DFT results

r2SCAN run on Ni1 Pd6 Pt2 in C2/m, no. 12 finished: energy above hull = 40 meV/atom, cohesive energy = 4.53 eV/atom, states at Fermi level = 1.22 per eV per atom, unenhanced Sommerfeld coefficient = 25.83 mJ/(mol K²), density = 13.69 g/cm³, formation energy with spin-orbit coupling = -0.014 eV/atom